- Al$_{7}$Ru$_{4}$Sb (space group P1), intermediate defect pair: r2SCAN minimum distance between the two antimony atoms 3.446 Å